Calculated properties

## KNaMg2Si4O10F2 [C2/m]
r²SCAN results
isochoric heat capacity (50 K): 40 J/(mol K)
isochoric heat capacity (100 K): 120 J/(mol K)
isochoric heat capacity (200 K): 254 J/(mol K)
isochoric heat capacity (298 K): 334 J/(mol K)
isochoric heat capacity (600 K): 438 J/(mol K)
isochoric heat capacity (1000 K): 474 J/(mol K)

## BaCaCo2F8 [P-1]
r²SCAN+U results
isochoric heat capacity (50 K): 58 J/(mol K)
isochoric heat capacity (100 K): 139 J/(mol K)
isochoric heat capacity (200 K): 230 J/(mol K)
isochoric heat capacity (298 K): 264 J/(mol K)
isochoric heat capacity (600 K): 289 J/(mol K)
isochoric heat capacity (1000 K): 295 J/(mol K)

## anti-Th3P4-type Pr4Bi3
r²SCAN+rVV10 results
isochoric heat capacity (50 K): 107.8 J/(mol K)
isochoric heat capacity (100 K): 152.6 J/(mol K)
isochoric heat capacity (200 K): 168.7 J/(mol K)
isochoric heat capacity (298 K): 172.2 J/(mol K)
isochoric heat capacity (600 K): 173.6 J/(mol K)
isochoric heat capacity (1000 K): 174.3 J/(mol K)

## Mn2CrO4 [C2/c]
r²SCAN+U results
isochoric heat capacity (50 K): 11.9 J/(mol K)
isochoric heat capacity (100 K): 44.1 J/(mol K)
isochoric heat capacity (200 K): 100.8 J/(mol K)
isochoric heat capacity (298 K): 131.6 J/(mol K)
isochoric heat capacity (600 K): 161.7 J/(mol K)
isochoric heat capacity (1000 K): 169.4 J/(mol K)

## GeV4S8 [F-43m]
r²SCAN results
isochoric heat capacity (50 K): 42 J/(mol K)
isochoric heat capacity (100 K): 136 J/(mol K)
isochoric heat capacity (200 K): 246 J/(mol K)
isochoric heat capacity (298 K): 285 J/(mol K)
isochoric heat capacity (600 K): 313 J/(mol K)
isochoric heat capacity (1000 K): 320 J/(mol K)

## SiS2 (silicon(IV) sulfide) [P21/c]
r²SCAN+rVV10 results
isochoric heat capacity (50 K): 13.5 J/(mol K)
isochoric heat capacity (100 K): 29.1 J/(mol K)
isochoric heat capacity (200 K): 49.8 J/(mol K)
isochoric heat capacity (298 K): 60.3 J/(mol K)
isochoric heat capacity (600 K): 70.5 J/(mol K)
isochoric heat capacity (1000 K): 73.2 J/(mol K)
expt.: SiS2 (Ibam): heat capacity 18.52 cal/(mol K) (298 K)

## α2-trititanium aluminide (Ti3Al)
r²SCAN results
isochoric heat capacity (50 K): 10.8 J/(mol K)
isochoric heat capacity (100 K): 44.4 J/(mol K)
isochoric heat capacity (200 K): 78.8 J/(mol K)
isochoric heat capacity (298 K): 89.6 J/(mol K)
isochoric heat capacity (600 K): 97.2 J/(mol K)
isochoric heat capacity (1000 K): 98.8 J/(mol K)

## CuAl [Pmma]
r²SCAN results
isochoric heat capacity (50 K): 9.6 J/(mol K)
isochoric heat capacity (100 K): 26.2 J/(mol K)
isochoric heat capacity (200 K): 40.8 J/(mol K)
isochoric heat capacity (298 K): 45.4 J/(mol K)
isochoric heat capacity (600 K): 48.6 J/(mol K)
isochoric heat capacity (1000 K): 49.4 J/(mol K)
expt.: CuAl (C2/m): heat capacity 48.2 J/(mol K) (298 K)